First-principles data

Calculations on tungsten-nickel glass (80 at.% W and 20 at.% Ni) with r²SCAN (remark: a learned potential made the glass; some cells are partly ordered) yield a phonon entropy S_ph (T = 300 K) of 4.39 k_B per atom and a vibrational zero-point energy of 27.6 meV/atom.

Calculations on HfNi4Al3 (space group R-3m) with r²SCAN yield an E above hull of 57 meV/atom, a cohesive energy of 5.08 eV atom⁻¹, a N(E_F) of 0.53 per eV per atom, a bare Sommerfeld coefficient of 10.08 mJ/(mol K²), a crystal density of 7.99 g cm⁻³ and a ΔE_f with SOC of -0.609 eV atom⁻¹.

Calculations on Sc6Cu2Sn (space group Immm) with r²SCAN yield an E above hull of 48 meV/atom, a cohesive energy of 4.23 eV atom⁻¹, a N(E_F) of 0.73 per eV per atom, a bare Sommerfeld coefficient of 15.48 mJ/(mol K²), a crystal density of 4.48 g cm⁻³ and a ΔE_f with SOC of -0.314 eV atom⁻¹.

Calculations on LiYbBi (space group Pnma) with r²SCAN+rVV10 yield an E above hull of 0.0 meV/atom, a cohesive energy of 3.03 eV atom⁻¹, a N(E_F) of 0.22 per eV per atom, a bare Sommerfeld coefficient of 1.59 mJ/(mol K²), a crystal density of 8.71 g cm⁻³ and a ΔE_f with SOC of -0.849 eV atom⁻¹.

Calculations on CsBe4As3 (space group P4/mmm) with r²SCAN yield a softest optical mode frequency at q = 0 (negative if unstable) of 63.61 cm-1, an α_V/3 (300 K) of 15.90 ppm/K, an α_⊥c(300 K) of 14.07 ppm/K, a linear thermal expansion coefficient parallel to the c axis at room temperature of 19.57 ppm/K, a mode-averaged Grüneisen parameter at room temperature of 1.249 and a heat capacity at constant pressure (300 K) of 173.52 J/(mol K).

With PBEsol+DMFT, we obtain for ZrPdCuSn (space group F-43m) a linear specific heat coefficient γ of 3.204 mJ/(mol K²).

With r²SCAN+rVV10, we obtain for Sc4GeCl6 (space group Pbam) an E above hull of 2 meV/atom, a cohesive energy of 4.69 eV atom⁻¹, a N(E_F) of 0.37 per eV per atom, a bare Sommerfeld coefficient of 9.6 mJ/(mol K²) and a crystal density of 2.75 g cm⁻³.

With PBEsol+DMFT, we obtain for Pd4AgSn (space group C2/m) a linear specific heat coefficient γ of 4.866 mJ/(mol K²).

With r²SCAN, we obtain for Ca6ZrO8 (space group Fm-3m) a phonon entropy S_ph(50 K) of 9 J/(mol K), a phonon entropy S_ph(100 K) of 54 J/(mol K), a phonon entropy S_ph(200 K) of 182 J/(mol K), a phonon entropy S_ph(298 K) of 294 J/(mol K), a phonon entropy S_ph(600 K) of 528 J/(mol K) and a phonon entropy S_ph(1000 K) of 712 J/(mol K).

With r²SCAN, we obtain for HfRu4Zn2Ge (space group P4/mmm) an E above hull of 89 meV/atom, a cohesive energy of 5.11 eV atom⁻¹, a N(E_F) of 0.73 per eV per atom, a bare Sommerfeld coefficient of 13.76 mJ/(mol K²), a crystal density of 11.45 g cm⁻³ and a ΔE_f with SOC of -0.318 eV atom⁻¹.

With PBEsol+DMFT, we obtain for a (100)-oriented FeIr2 surface (space group C2/m) (14.0 Å slab) (remark: not the ground state) a linear specific heat coefficient γ of 23.496 mJ/(mol K²).

Calculations on Sr3Ga2N4 (space group C2/c) with r²SCAN yield a phonon entropy S_ph(50 K) of 18.0 J/(mol K), a phonon entropy S_ph(100 K) of 63.0 J/(mol K), a phonon entropy S_ph(200 K) of 150.3 J/(mol K), a phonon entropy S_ph(298 K) of 219.6 J/(mol K), a phonon entropy S_ph(600 K) of 360.9 J/(mol K) and a phonon entropy S_ph(1000 K) of 472.5 J/(mol K).

Calculations on AuAsO2 (space group C2) with r²SCAN+rVV10 yield a C_V,m at 50 K of 25.2 J/(mol K), a C_V,m at 100 K of 43.6 J/(mol K), a C_V,m at 200 K of 66.0 J/(mol K), a C_V,m at 298 K of 78.4 J/(mol K), a C_V,m at 600 K of 92.8 J/(mol K) and a C_V,m at 1000 K of 96.8 J/(mol K).

With r²SCAN+rVV10, we obtain for Cd4BeTe5 (space group I-4) a C_V,m at 50 K of 119 J/(mol K), a C_V,m at 100 K of 186 J/(mol K), a C_V,m at 200 K of 225 J/(mol K), a C_V,m at 298 K of 237 J/(mol K), a C_V,m at 600 K of 246 J/(mol K) and a C_V,m at 1000 K of 248 J/(mol K).

With PBEsol+DMFT, we obtain for Sr2NiO3I (space group P4/nmm) a linear specific heat coefficient γ of 28.490 mJ/(mol K²).

With r²SCAN, we obtain for Co3Ni (space group P4/mmm) an E above hull of 27 meV/atom, a cohesive energy of 4.70 eV atom⁻¹, a N(E_F) of 0.73 per eV per atom, a bare Sommerfeld coefficient of 6.84 mJ/(mol K²) and a crystal density of 9.11 g cm⁻³.